* cubic HfTiNiRh (F-43m, #216): r2SCAN Hf 5d PDOS at EF (states/eV/Hf atom) 0.74, Ti 3d PDOS at EF (states/eV/Ti atom) 1.53, Ni 3d PDOS at EF (states/eV/Ni atom) 0.72, Rh 4d PDOS at EF (states/eV/Rh atom) 0.49
* orthorhombic Nb4Rh5Ga (Pmmm, #47): r2SCAN Nb 4d PDOS at EF (states/eV/Nb atom) 0.95, Rh 4d PDOS at EF (states/eV/Rh atom) 0.42, Ga 4s PDOS at EF (states/eV/Ga atom) 0.022, Ga 4p PDOS at EF (states/eV/Ga atom) 0.26
* tetragonal Sr2Rh3ZnSb4 (P-4m2, #115): r2SCAN Sr 4d PDOS at EF (states/eV/Sr atom) 0.30, Rh 4d PDOS at EF (states/eV/Rh atom) 0.61, Zn 3d PDOS at EF (states/eV/Zn atom) 0.010, Sb 5s PDOS at EF (states/eV/Sb atom) 0.057, Sb 5p PDOS at EF (states/eV/Sb atom) 0.35
* tetragonal La2Ce2H9 (I4/mmm, #139): r2SCAN La 5d PDOS at EF (states/eV/La atom) 0.53, La 4f PDOS at EF (states/eV/La atom) 0.055, Ce 5d PDOS at EF (states/eV/Ce atom) 0.52, Ce 4f PDOS at EF (states/eV/Ce atom) 0.21, H 1s PDOS at EF (states/eV/H atom) 0.005
* Ba2SnBiAs (P21/m): r²SCAN+rVV10 Ba 5d PDOS at EF (states/eV/Ba atom) 0.031, Sn 5s PDOS at EF (states/eV/Sn atom) 0.029, Sn 5p PDOS at EF (states/eV/Sn atom) 0.048, Bi 6s PDOS at EF (states/eV/Bi atom) 0.007, Bi 6p PDOS at EF (states/eV/Bi atom) 0.15, As 4s PDOS at EF (states/eV/As atom) 0.001
* Ca5YPt6 (Cmmm): r2SCAN Ca 3d PDOS at EF (states/eV/Ca atom) 0.12, Y 4d PDOS at EF (states/eV/Y atom) 0.24, Pt 5d PDOS at EF (states/eV/Pt atom) 0.081
* cubic TiVMoIr (F-43m, #216): r2SCAN Ti 3d PDOS at EF (states/eV/Ti atom) 0.18, V 3d PDOS at EF (states/eV/V atom) 0.33, Mo 4d PDOS at EF (states/eV/Mo atom) 0.19, Ir 5d PDOS at EF (states/eV/Ir atom) 0.086
* monoclinic Gd2Re3B6 (C2/c, #15): r2SCAN Gd 5d PDOS at EF (states/eV/Gd atom) 0.31, Gd 4f PDOS at EF (states/eV/Gd atom) 0.054, Re 5d PDOS at EF (states/eV/Re atom) 0.79, B 2p PDOS at EF (states/eV/B atom) 0.12
* orthorhombic Sr4BiSbN (Cmcm, #63): r²SCAN+rVV10 Sr 4d PDOS at EF (states/eV/Sr atom) 0.18, Bi 6s PDOS at EF (states/eV/Bi atom) 0.004, Bi 6p PDOS at EF (states/eV/Bi atom) 0.92, Sb 5s PDOS at EF (states/eV/Sb atom) 0.004, Sb 5p PDOS at EF (states/eV/Sb atom) 0.75, N 2p PDOS at EF (states/eV/N atom) 1.13
* HfTiSi2 (P21/m): r2SCAN Hf 5d PDOS at EF (states/eV/Hf atom) 0.28, Ti 3d PDOS at EF (states/eV/Ti atom) 0.46, Si 3p PDOS at EF (states/eV/Si atom) 0.049
* orthorhombic TiTaNb (Fmm2, #42): r2SCAN Ti 3d PDOS at EF (states/eV/Ti atom) 1.44, Ta 5d PDOS at EF (states/eV/Ta atom) 1.04, Nb 4d PDOS at EF (states/eV/Nb atom) 1.07
* monoclinic NiCu4Au (C2/m, #12): r2SCAN Ni 3d PDOS at EF (states/eV/Ni atom) 0.74, Cu 3d PDOS at EF (states/eV/Cu atom) 0.13, Au 5d PDOS at EF (states/eV/Au atom) 0.097
* tetragonal Nd2MgGe2 (P4/mbm, #127): r2SCAN Nd 5d PDOS at EF (states/eV/Nd atom) 0.57, Ge 4s PDOS at EF (states/eV/Ge atom) 0.002, Ge 4p PDOS at EF (states/eV/Ge atom) 0.15
* rhombohedral Ti4Co7Sn6 (R-3m, #166): r2SCAN Ti 3d PDOS at EF (states/eV/Ti atom) 0.73, Co 3d PDOS at EF (states/eV/Co atom) 0.51, Sn 5s PDOS at EF (states/eV/Sn atom) 0.017, Sn 5p PDOS at EF (states/eV/Sn atom) 0.10
* monoclinic Ce2Sm2C2I2Br3 (C2/m, #12): r²SCAN+rVV10 Ce 5d PDOS at EF (states/eV/Ce atom) 0.26, Ce 4f PDOS at EF (states/eV/Ce atom) 0.16, Sm 5d PDOS at EF (states/eV/Sm atom) 0.47, C 2p PDOS at EF (states/eV/C atom) 0.012, I 5p PDOS at EF (states/eV/I atom) 0.030, Br 4p PDOS at EF (states/eV/Br atom) 0.031
* monoclinic La6GeAs2S3 (C2/m, #12): r²SCAN+rVV10 S 3p PDOS at EF (states/eV/S atom) 0.047
* rhombohedral HfTiCN (R3m, #160): r2SCAN Hf 5d PDOS at EF (states/eV/Hf atom) 0.27, Ti 3d PDOS at EF (states/eV/Ti atom) 0.68, C 2p PDOS at EF (states/eV/C atom) 0.099, N 2p PDOS at EF (states/eV/N atom) 0.12
* Zr2Cu2Ga3 (Cmcm): r2SCAN Zr 4d PDOS at EF (states/eV/Zr atom) 0.46, Cu 3d PDOS at EF (states/eV/Cu atom) 0.095, Ga 4s PDOS at EF (states/eV/Ga atom) 0.013, Ga 4p PDOS at EF (states/eV/Ga atom) 0.16
* monoclinic Sc3Te2S2 (C2/m, #12): r2SCAN Sc 3d PDOS at EF (states/eV/Sc atom) 0.59, Te 5s PDOS at EF (states/eV/Te atom) 0.001, Te 5p PDOS at EF (states/eV/Te atom) 0.059, S 3p PDOS at EF (states/eV/S atom) 0.036
* tetragonal Nd2BiN (P4/nmm, #129): r²SCAN+rVV10 Nd 5d PDOS at EF (states/eV/Nd atom) 0.090, Bi 6s PDOS at EF (states/eV/Bi atom) 0.001, Bi 6p PDOS at EF (states/eV/Bi atom) 0.20, N 2p PDOS at EF (states/eV/N atom) 0.078
* tetragonal NiPdAu2 (P4/mmm, #123): r2SCAN Ni 3d PDOS at EF (states/eV/Ni atom) 1.33, Pd 4d PDOS at EF (states/eV/Pd atom) 0.63, Au 5d PDOS at EF (states/eV/Au atom) 0.19
* hexagonal Y8FeIn3 (P63mc, #186): r2SCAN Y 4d PDOS at EF (states/eV/Y atom) 0.32, Fe 3d PDOS at EF (states/eV/Fe atom) 0.38, In 5s PDOS at EF (states/eV/In atom) 0.007, In 5p PDOS at EF (states/eV/In atom) 0.15
* monoclinic V4W2Zn3C3 (C2/c, #15): r2SCAN V 3d PDOS at EF (states/eV/V atom) 0.81, W 5d PDOS at EF (states/eV/W atom) 0.53, Zn 3d PDOS at EF (states/eV/Zn atom) 0.020, C 2p PDOS at EF (states/eV/C atom) 0.044
* tetragonal YPt2Zn9 (I41/amd, #141): r2SCAN Y 4d PDOS at EF (states/eV/Y atom) 1.15, Pt 5d PDOS at EF (states/eV/Pt atom) 0.28, Zn 3d PDOS at EF (states/eV/Zn atom) 0.010
* tetragonal Mg5Rh4Pd (P4/mmm, #123): r2SCAN Rh 4d PDOS at EF (states/eV/Rh atom) 0.56, Pd 4d PDOS at EF (states/eV/Pd atom) 0.13
* cubic Hf6Al6N (Fd-3m, #227): r2SCAN Hf 5d PDOS at EF (states/eV/Hf atom) 0.71, Al 3p PDOS at EF (states/eV/Al atom) 0.19, N 2p PDOS at EF (states/eV/N atom) 0.039
* orthorhombic TaNbMo (Fmm2, #42): r2SCAN Ta 5d PDOS at EF (states/eV/Ta atom) 0.83, Nb 4d PDOS at EF (states/eV/Nb atom) 0.79, Mo 4d PDOS at EF (states/eV/Mo atom) 0.53
* cubic NiHg (Pm-3m, #221): r2SCAN Ni 3d PDOS at EF (states/eV/Ni atom) 0.77, Hg 5d PDOS at EF (states/eV/Hg atom) 0.025
* Au2HfIn (P4/mmm): r2SCAN Au 5d PDOS at EF (states/eV/Au atom) 0.097, Hf 5d PDOS at EF (states/eV/Hf atom) 0.82, In 5s PDOS at EF (states/eV/In atom) 0.14, In 5p PDOS at EF (states/eV/In atom) 0.31
* HfCoSi2 (Immm): r2SCAN Hf 5d PDOS at EF (states/eV/Hf atom) 0.61, Co 3d PDOS at EF (states/eV/Co atom) 0.82, Si 3p PDOS at EF (states/eV/Si atom) 0.17
* rhombohedral Y2SnP (R-3m, #166): r²SCAN+rVV10 Y 4d PDOS at EF (states/eV/Y atom) 0.40, Sn 5s PDOS at EF (states/eV/Sn atom) 0.007, Sn 5p PDOS at EF (states/eV/Sn atom) 0.37, P 3p PDOS at EF (states/eV/P atom) 0.023
* cubic UNi4In (F-43m, #216): r2SCAN U 6d PDOS at EF (states/eV/U atom) 0.33, U 5f PDOS at EF (states/eV/U atom) 1.57, Ni 3d PDOS at EF (states/eV/Ni atom) 0.79, In 5s PDOS at EF (states/eV/In atom) 0.014, In 5p PDOS at EF (states/eV/In atom) 0.39